Simulation summary

r2SCAN+SOC gives Ag2IrF7 (C2/c) a valence spin splitting of 0.00 meV, a valence spin splitting coefficient α of 0.00 eV Å, a conduction spin splitting of 0.00 meV and a conduction spin splitting coefficient α of 0.00 eV Å.

r2SCAN+SOC gives Ba3GeP4 (Pnma) a valence spin splitting of 0.00 meV, a valence spin splitting coefficient α of 0.00 eV Å, a conduction spin splitting of 0.00 meV and a conduction spin splitting coefficient α of 0.00 eV Å.

r2SCAN+SOC predicts that C12H36AlCl3O6S6 (R-3) has a valence spin splitting of 0.00 meV, a valence spin splitting coefficient α of 0.00 eV Å, a conduction spin splitting of 0.00 meV and a conduction spin splitting coefficient α of 0.00 eV Å.

r2SCAN+SOC gives TlV3O6(SeO3)2 (P6_3) a valence spin splitting of 0.00 meV, a conduction spin splitting of 11 meV and a conduction spin splitting coefficient α of 0.06 eV Å.

r2SCAN+SOC gives FrKH2 (R-3m) a valence spin splitting of 0.00 meV, a valence spin splitting coefficient α of 0.00 eV Å, a conduction spin splitting of 0.00 meV and a conduction spin splitting coefficient α of 0.00 eV Å.

r2SCAN+SOC predicts that K3PO3S (P21/m) has a valence spin splitting of 0.00 meV, a valence spin splitting coefficient α of 0.00 eV Å, a conduction spin splitting of 0.00 meV and a conduction spin splitting coefficient α of 0.00 eV Å.

r2SCAN+SOC gives BaSr(SO3)2 (C2/c) a valence spin splitting of 0.00 meV, a valence spin splitting coefficient α of 0.00 eV Å, a conduction spin splitting of 0.00 meV and a conduction spin splitting coefficient α of 0.00 eV Å.

r2SCAN+SOC gives BaRhH3 (C2221) a valence spin splitting of 4 meV and a conduction spin splitting of 0.00 meV.

r2SCAN+SOC predicts that AgBi2Se3Cl (P2_1/m) has a valence spin splitting of 0.00 meV, a valence spin splitting coefficient α of 0.00 eV Å, a conduction spin splitting of 0.00 meV and a conduction spin splitting coefficient α of 0.00 eV Å.

r2SCAN+SOC predicts that SrAg2O4 (I4_1/a) has a valence spin splitting of 0.00 meV, a valence spin splitting coefficient α of 0.00 eV Å, a conduction spin splitting of 0.00 meV and a conduction spin splitting coefficient α of 0.00 eV Å.

r2SCAN+SOC predicts that Mg3VN3 (Cmcm) has a valence spin splitting of 0.00 meV, a valence spin splitting coefficient α of 0.00 eV Å, a conduction spin splitting of 0.00 meV and a conduction spin splitting coefficient α of 0.00 eV Å.

r2SCAN+SOC gives Tl2AgPaS4 (P2/m) a valence spin splitting of 0.00 meV, a valence spin splitting coefficient α of 0.00 eV Å, a conduction spin splitting of 0.00 meV and a conduction spin splitting coefficient α of 0.00 eV Å.

r2SCAN+SOC predicts that BaYbI4 (P2/m) has a valence spin splitting of 0.00 meV, a valence spin splitting coefficient α of 0.00 eV Å, a conduction spin splitting of 0.00 meV and a conduction spin splitting coefficient α of 0.00 eV Å.

r2SCAN+SOC predicts that FrSr2IO6 (R3) has a valence spin splitting of 31 meV, a conduction spin splitting of 3 meV and a conduction spin splitting coefficient α of 0.16 eV Å.

r2SCAN+SOC gives K2Nb3Cl9 (C2/m) a valence spin splitting of 0.00 meV, a valence spin splitting coefficient α of 0.00 eV Å, a conduction spin splitting of 0.00 meV and a conduction spin splitting coefficient α of 0.00 eV Å.

r2SCAN+SOC gives C4H4O6Pb (P212121) a valence spin splitting of 0.00 meV, a conduction spin splitting of 22 meV and a conduction spin splitting coefficient α of 0.17 eV Å.